Compound & Symmetry & Theory & Remark & Result \\
\hline
Tb2Ni2Sn & Immm & r2SCAN meta-GGA & - & electrons per atom (filled shells, Tb 5d) 2.2; band centre from the Fermi level (filled shells, Tb 5d) -2.36 eV; electrons per atom (filled shells, Ni 3d) 8.9; band centre from the Fermi level (filled shells, Ni 3d) -1.89 eV; electrons per atom (filled shells, Sn 5s) 1.3; band centre from the Fermi level (filled shells, Sn 5s) -8.13 eV \\
Cd4Zn2SeS3Te2 & Cm & HSE06 hybrid DFT & - & computed band gap 0.56 eV \\
YHOSe & P2_1/m & r2SCAN meta-GGA & - & mean electron mass 1.51 m_e \\
Cu4HfTe4 & I-42m & r2SCAN+rVV10 & without LO-TO splitting & top optical phonon 218 cm-1 \\